Simulation summary

According to r2SCAN+rVV10 shifted to the HSE06 gap, Cs3NbTe2S2 in Fmm2 has a refractive index at long wavelengths of 2.15, an electronic permittivity of 4.63, a refractive index at 589 nm of 2.38, a birefringence at long wavelengths of 0.125, a birefringence at 589 nm of 0.302 and an onset of direct absorption at 1 per μm of 2.45 eV.